Crystal, Symmetry, Case, Theory, Result
Ag5CuF8, I-4, -, r²SCAN shifted to the HSE06 gap, static refractive index n(0) 2.23; ε∞ 4.97; index of refraction at 589 nm 1.59; long-wavelength Δn 0.474; Δn at 589 nm 0.411; lowest photon energy with direct absorption coefficient α_dir ≥ 1 μm⁻¹ 1.85 eV
La₂Cu, "I4/mcm, No. 140", -, r²SCAN, density 6.563 g/cm3; average nearest-neighbor distance ⟨dNN⟩ 3.136 Å; lattice constant a 7.237 Å; lattice parameter c 6.597 Å; average distance from the Cu site to its 10 nearest neighbors 3.168 Å
La₂Au₄SnSb, "P3̄m1, No. 164", -, r²SCAN, R at λ = 450 nm 47 %; R at λ = 550 nm 48 %; R at λ = 633 nm 57 %; R at λ = 650 nm 58 %
Ra₂CeRuO₆, "Fm3̄m, No. 225", -, r²SCAN, energy above hull (E_hull) 5 meV atom⁻¹; cohesive energy (E_coh) 5.71 eV atom⁻¹; density 8.50 g/cm3; formation energy per atom including spin-orbit coupling -2.690 eV atom⁻¹
rhombohedral erbium oxide fluoride, -, -, r²SCAN, shear modulus G 74 GPa; Young's modulus (Y) 191 GPa
Ba2SrCaSe4, Cmmm, -, GGA-PBEsol, direction-averaged optical dielectric constant 5.596; directionally averaged long-wavelength refractive index 2.366
Ba₃AlSn₂, "Pnma, No. 62", -, r²SCAN, number of 5p electrons per barium atom in filled states 6.0; centre of gravity of the occupied Ba 5p states with respect to the Fermi energy -14.13 eV; number of 3p electrons per aluminum atom in filled states 2.5; centre of gravity of the occupied Al 3p states with respect to the Fermi energy -2.51 eV; number of 5s electrons per tin atom in filled states 1.6; centre of gravity of the occupied Sn 5s states with respect to the Fermi energy -6.86 eV
Na₄Np₃TiS₈, "R3̄m, No. 166", -, r²SCAN, titanium electric field gradient (Vzz) 5.21 ×10²¹ V/m²; (Vxx − Vyy)/Vzz at the Ti site 0.86; abs(CQ) for Ti 31.1 MHz; highest ν_NQR(Ti) 6.13 MHz
CaLaCuFeO5, P4mm, (110) surface, r²SCAN+U, valence band maximum below the vacuum level 5.76 eV
ZrSn₃Se₈, "P2/m, No. 10", "2D slab, 1 layer", HISS, valence band maximum below the vacuum level 6.95 eV
Rb₂RuBr₄F₂, "C2/m, No. 12", -, r²SCAN+rVV10, number of 2p electrons per fluorine atom in filled states 5.5; barycentre of the filled part of the F 2p band referenced to the valence band edge Ev -4.68 eV
WSi₂ (001)/RuO₂ (110) interface, -, -, r²SCAN+rVV10, work of interfacial separation 3.78 J/m²; smallest cross-interface atomic separation 1.62 Å; contact potential Vc -0.82 eV